Formula; Space group; System; Method; Remark; Result
Cu10InSn; C2/m; -2.4% biaxial strain in the (010) plane; r²SCAN; -; lowest q = 0 optical phonon frequency ν_opt (minus sign if imaginary) 34.13 cm^-1
LaCuS2; Pmma; -; MACE-MPA-0 (machine-learned potential); -; lowest q = 0 optical phonon frequency ν_opt (minus sign if imaginary) -41.74 cm^-1
SnMn3; Pm-3m; -; PBEsol; not the ground state; lowest q = 0 optical phonon frequency ν_opt (minus sign if imaginary) 151.3 cm^-1
MgZn3Te4; P-4m2; -; PBEsol; -; "lowest q = 0 optical phonon frequency ν_opt (minus sign if imaginary) 40.37 cm^-1; directionally averaged lattice thermal conductivity κL at room temperature 10.90 W/(m K); phonon thermal conductivity perpendicular to the c-axis at room temperature 12.22 W/(m K); c-axis lattice thermal conductivity at room temperature 8.272 W/(m K); lattice thermal conductivity (κxx + κyy + κzz)/3 at room temperature with one isotope per element 11.24 W/(m K)"
Co4Zr3Ge4; Immm; -2.4% (001) biaxial strain; r²SCAN; -; lowest q = 0 optical phonon frequency ν_opt (minus sign if imaginary) 107.6 cm^-1
AlCo2Si2; P-3m1; +1.5% (10-10) biaxial strain; PET-OMat-S (machine-learned potential); -; lowest q = 0 optical phonon frequency ν_opt (minus sign if imaginary) 187.6 cm^-1
Mg2LaPtGa; I4mm; -; PBEsol; -; "lowest q = 0 optical phonon frequency ν_opt (minus sign if imaginary) 72.70 cm^-1; basal-plane resistivity due to electron-phonon scattering at room temperature 20.19 μΩ-cm; 300 K lattice-scattering resistivity along c 32.66 μΩ-cm; e-ph coupling constant 0.468; 300 K electron mean free path 5.603 nm"
Hf2ZrNbN4; P4mm; -; PBEsol; -; lowest q = 0 optical phonon frequency ν_opt (minus sign if imaginary) 112.0 cm^-1